Computed values

Ba2 F6 Sr1 (space group Immm) by r²SCAN -> electron effective mass along a 0.52 m_0, me* along c 0.52 m_0, electron effective mass along [010] 0.54 m_0